First-principles data

crystal	space group	method	result
OsGe2	C2/m	PBE	unit cell volume 192.8 Å³; number of atoms in the cell 12
tetragonal PbB2Te4	I422	WC	cell volume V 374.5 Å³; number of atoms in the cell 14
Cs2Pb2ICl5	Amm2	r2SCAN+rVV10	volume of the conventional unit cell (20 atoms) 746.0 Å³
orthorhombic ordered Si0.5Ge0.5	Pmma	Tersoff (force field)	volume of the unit cell (4 atoms) 85.10 Å³; volume per atom 21.27 Å³
Na2UHf2Te6	C2/m	r2SCAN+rVV10	conventional cell volume (22 atoms) 681.3 Å³; volume per atom 30.97 Å³
orthorhombic Sr3MgCu3	Cmcm	r2SCAN	conventional cell volume (28 atoms) 756.0 Å³; volume per atom 27.00 Å³
Mg2ZnO3	P-3m1	PBE	cell volume 58.72 Å³; number of formula units Z 1
rhombohedral ordered Sn0.8Ge0.2Te	R-3m	optB88-vdW	unit cell volume (hexagonal axes) 988.5 Å³; number of atoms in the cell 30; volume per atom 32.95 Å³
Mg5HgO6	P4/mmm	r2SCAN	conventional cell volume 126.5 Å³; number of atoms in the cell 12
Sn5Se6	C2/m	r2SCAN+rVV10	cell volume (Z = 2) 594.9 Å³; volume per atom 27.04 Å³
tetragonal Ti4VC5	I4/m	r2SCAN	unit-cell volume 197.0 Å³; number of formula units Z 2; volume per atom 9.850 Å³
Gd12Mg3Al10Si6O48	R-3	r2SCAN	unit-cell volume (hexagonal axes, Z = 3) 2676 Å³; volume per atom 11.29 Å³